Formula; Symmetry; Method; Remark; Result
Ga3N2As; Imm2; LDA; -; "unit-cell volume (12 atoms) 170.7 Å³; volume per atom 14.23 Å³"
VNaO2F2; I4_1md; r2SCAN+rVV10; -; "unit-cell volume 268.3 Å³; number of atoms in the cell 24"
Mn2Na3Sb3O12; P1; r2SCAN+U; -; unit-cell volume (Z = 1) 242.0 Å³
LuNaO2; C2/m; r2SCAN; -; unit-cell volume (Z = 6) 306.0 Å³
Ga7P6Sb; R3m; HISS; -; "unit-cell volume (hexagonal axes, 42 atoms) 885.3 Å³; volume per atom 21.08 Å³"
AlGaIn2O6; R3; PBEsol; -; "unit-cell volume (hexagonal axes) 326.7 Å³; number of formula units Z 3; volume per atom 10.89 Å³"
Ge2SnSiC6; Cm; PBEsol; -; "unit-cell volume 218.8 Å³; number of formula units Z 2"
SnPdCaGe; Cmc2_1; r2SCAN; -; "unit-cell volume 340.6 Å³; number of atoms in the cell 16"
SrPd2Sn2; C2/m; r2SCAN; -; "unit-cell volume 239.1 Å³; number of atoms in the cell 10; volume per atom 23.91 Å³"
Si5C3SnGe; Cm; PBEsol; -; unit-cell volume (Z = 2) 295.1 Å³
UNa2I6; R-3; rVV10; doubtful: the run may have ended in a false, metastable or unconverged electronic or spin state; "unit-cell volume (hexagonal axes) 1066 Å³; number of formula units Z 3"
ordered SrHf0.5Zr0.5O3; Pmna; SevenNet-l3i5 (machine-learned potential); -; unit-cell volume (20 atoms) 283.0 Å³
SrIr2O5; Pmma; r2SCAN; -; unit-cell volume (Z = 2) 186.4 Å³
TaAsP; P2/c; r2SCAN; -; "unit-cell volume 408.4 Å³; number of formula units Z 8"
GaCuPt2; P4/mmm; OFR2; -; unit-cell volume (4 atoms) 55.21 Å³
Pt3Ir3Ti2B2; P4mm; r2SCAN; -; "unit-cell volume 144.7 Å³; number of atoms in the cell 10; volume per atom 14.47 Å³"
LuRbF4; P2_1/c; r2SCAN; -; "unit-cell volume (Z = 4) 400.1 Å³; volume per atom 16.67 Å³"
Sn3C; P3m1; TPSS; doubtful; "unit-cell volume 95.13 Å³; number of formula units Z 1"
ScSbSe3; Cm; r2SCAN+D3(BJ)-ATM; -; "unit-cell volume (Z = 2) 255.5 Å³; volume per atom 25.55 Å³"
Rb4Ge3Si; P-43n; r2SCAN; -; "unit-cell volume 2303 Å³; number of formula units Z 8"
SnPb2Se3; Immm; PET-MAD-S 1.6 (machine-learned potential); -; "unit-cell volume (12 atoms) 347.0 Å³; volume per atom 28.92 Å³"
PaTh2S3; P-3m1; r2SCAN; -; unit-cell volume (6 atoms) 135.4 Å³
Ge2SSe; R-3m; LDA; -; "unit-cell volume (hexagonal axes) 244.9 Å³; number of formula units Z 3; volume per atom 20.41 Å³"
ZrCu3NaTeSeS2; Cm; SevenNet-l3i5 (machine-learned potential); -; "unit-cell volume 409.2 Å³; number of formula units Z 2; volume per atom 22.73 Å³"